Formula & Space group & Functional & Result \\
\hline
LaAc2Bi3Te2 & I4/mmm & PBEsol & volume of the unit cell 555.0 Å³; number of atoms in the cell 16; volume per atom 34.69 Å³ \\
ZrTi₃N₄ & R3̄m & GFN1-xTB (tight binding) & volume of the unit cell (hexagonal axes) 227.1 Å³; number of atoms in the cell 24 \\
Mo₃C & Pnma & r²SCAN & volume of the unit cell 205.5 Å³; number of formula units Z 4; volume per atom 12.85 Å³ \\
ZnLaPt & P4/nmm & r2SCAN+SOC & volume of the unit cell 131.3 Å³; number of formula units Z 2 \\
HfNiAs & Pnma & r²SCAN & volume of the unit cell (Z = 4) 179.3 Å³; volume per atom 14.94 Å³ \\
LiScO2 & I41/amd & r²SCAN & volume of the unit cell 161.9 Å³; number of formula units Z 4 \\
La8RhIn3 & P63mc & r²SCAN & volume of the unit cell 762.2 Å³; number of formula units Z 2; volume per atom 31.76 Å³ \\
Lu₂MgO₄ & Cmcm & r²SCAN & volume of the unit cell (28 atoms) 346.9 Å³; volume per atom 12.39 Å³ \\
MgCd₂HgS₂Se₂ & Pm & mBEEF & volume of the unit cell (8 atoms) 213.8 Å³ \\
Ni6IrO8 & Fm-3m & r²SCAN & volume of the unit cell 587.4 Å³; number of atoms in the cell 60; volume per atom 9.790 Å³ \\
K₂ZnCdO₃ & P2₁ & PBE+D3(BJ) & volume of the unit cell 235.0 Å³; number of atoms in the cell 14; volume per atom 16.78 Å³ \\
V5Au & Cmmm & SOGGA11 & volume of the unit cell (Z = 2) 175.3 Å³ \\
La12Cu6O25 & C2 & r²SCAN & volume of the unit cell 1145 Å³; number of formula units Z 2 \\
GeI₂ & P6₃/m & r2SCAN+rVV10 & volume of the unit cell 985.1 Å³; number of formula units Z 6 \\
CaHF & F4̄3m & PBEsol & volume of the unit cell (Z = 4) 157.3 Å³ \\
KTlPuCl₆ & P3̄1c & r2SCAN+rVV10 & volume of the unit cell (Z = 2) 593.6 Å³ \\